First-principles data

## kalininite (zinc thiochromite)
DFT (PBE) results
volume of the conventional unit cell: 1004 Å³
number of formula units Z: 8

## ordered In0.75Ga0.25As in Cm, No. 8
PBE+D3(BJ) results
volume of the conventional unit cell: 438.0 Å³
number of atoms in the cell: 16

## Mo4SSeTe6 in Pm
PBE+D3(BJ) results
volume of the conventional unit cell (12 atoms): 274.7 Å³

## rock-salt YN in Fm-3m
DFT (PBEsol) results
volume of the conventional unit cell (Z = 4): 114.4 Å³

## strontium nickelate in C2/m, No. 12
r²SCAN+U results
volume of the conventional unit cell (20 atoms): 239.0 Å³

## Sc2ZrTlP2S2 in R-3m, No. 166
DFT (r2SCAN) results
volume of the conventional unit cell (hexagonal axes): 499.9 Å³
number of atoms in the cell: 24
volume per atom: 20.83 Å³

## rock salt lanthanum monoarsenide
DFT (PBE) results
volume of the conventional unit cell: 237.5 Å³
number of formula units Z: 4

## TaZr2Si3C6 in P3m1, No. 156
rMS-RPBEl results
volume of the conventional unit cell: 156.6 Å³
number of atoms in the cell: 12